Calculated properties

Li2Na2Se3O [P3m1] | DFT-PBE | unit cell volume 164.0 Å³ | number of atoms in the cell 8
AuIrMn6 [P-6m2] | MACE-MPA-0 (machine-learned potential) | unit cell volume (Z = 1) 102.1 Å³
W8Nb3Ta [Cm] | PET-OMAD-S (machine-learned potential) | unit cell volume 390.5 Å³ | number of formula units Z 2
NbP2 [P6/mmm] | DFT-HSE06 | unit cell volume 43.25 Å³ | number of atoms in the cell 3
Pb3MgO4 [I4mm] | rev-vdW-DF2 | unit cell volume (16 atoms) 311.6 Å³ | volume per atom 19.48 Å³
HfAgScS4 [Imma] | DFT-PBEsol | unit cell volume 590.8 Å³ | number of formula units Z 4
CsPO3 [Immm] | MACE-MPA-0+D3(BJ) (machine-learned potential) | unit cell volume 451.6 Å³ | number of atoms in the cell 20 | volume per atom 22.58 Å³
FeSc3O6 [Cmc21] | DFT-PBEsol (remark: not the ground state) | unit cell volume 437.3 Å³ | number of atoms in the cell 40
Mg4SSe2Te [Cm] | PET-OMAD-S (machine-learned potential) | unit cell volume 428.2 Å³ | number of formula units Z 2 | volume per atom 26.76 Å³
FeTbSi [P4/nmm] | r²SCAN+rVV10 | unit cell volume (6 atoms) 108.2 Å³ | volume per atom 18.03 Å³
NbTi3P5 [R3m] | r²SCAN+rVV10 | unit cell volume (hexagonal axes, Z = 3) 441.2 Å³
CaLuPd2 [Fm-3m] | DFT-r2SCAN | unit cell volume 327.4 Å³ | number of atoms in the cell 16 | volume per atom 20.46 Å³